| crystal | symmetry | case | method | remark | formation enthalpy [eV atom⁻¹] | measured |
|---|---|---|---|---|---|---|
| orthorhombic Li2V2O3(PO4)2 | P21212 | - | r2SCAN | - | -2.45 | - |
| trigonal Ca3Mg2Cu2As4 | P-3m1 | - | LAK | doubtful: it includes the strain energy of another functional's geometry | -0.93 | - |
| tetragonal IrNiSi | P4/nmm | - | LDA | - | -0.54 | - |
| CaMg2 | P63/mmc | - | r²SCAN+rVV10 | - | -0.13 | formation enthalpy -39.7 kJ/mol (C14) |
| hexagonal LaSb | P63/mmc | - | rSCAN | doubtful: it includes the strain energy of another functional's geometry | -1.26 | LaSb (NaCl type, Fm-3m): formation enthalpy -1.54 eV/atom |
| orthorhombic TiRu2NiAl2 | Cmmm | - | RPA@r²SCAN | - | -0.72 | - |
| orthorhombic WRh2Pt | Ama2 | - | r2SCAN | - | -0.27 | - |
| K3V5O14 | P31m | - | r2SCAN | - | -2.54 | - |
| orthorhombic Rb2I3BrF2 | Cmcm | 50% unlike-species pairs, Amm2 ordering | PET-MAD-S 1.6+D3(BJ) (machine-learned potential) | - | -1.67 | - |
| ZrNi9In2 | R-3m | - | r2SCAN | - | -0.18 | - |
| Mn2BiS | R-3m | - | HSE06 | - | -0.52 | - |
| AgC2N3 | Pnma | - | r²SCAN+rVV10 | - | 0.40 | - |
| fergusonite LaNbO4 | C2/c | - | r2SCAN | doubtful: it includes the strain energy of another functional's geometry | -3.42 | - |
| tetragonal In2AlAs3 | I-4m2 | - | HSEsol | - | -0.42 | - |
| trigonal SnIn4Se7 | P-3m1 | - | LDA | - | -0.47 | - |
| orthorhombic Al2W3O12 | - | - | r²SCAN+D3 | D3 may have made this false | -2.59 | - |
| monoclinic Cs2SiGeH6 | Pm | - | PBEsol+D3 | - | -0.19 | - |
| monoclinic C11H9BrO4 | P21 | - | r²SCAN+rVV10 | - | -0.25 | - |
| La3YO6 | P3m1 | - | HSE06 | - | -3.53 | - |
| Pd2Si | Fm-3m | - | r²SCAN+SOC | - | -0.62 | Pd2Si (P-62m): formation enthalpy -240.2 kJ/mol |
| orthorhombic Co2O | Pnnm | - | MS0 | doubtful: the cell isn't fully relaxed | -0.39 | - |
| tetragonal La5Ru2Zn | I4/mcm | - | r2SCAN | - | -0.29 | - |
| hexagonal Ca6SeS5 | P-62m | - | LDA | - | -2.38 | - |
| rhombohedral ZnPdF6 | R-3 | - | r2SCAN | - | -1.90 | - |